DFT results

Crystal, Symmetry, Theory, Calculated minimum direct energy gap [eV]
C12H16Br4CuN2, P-1, HSE06, 2.28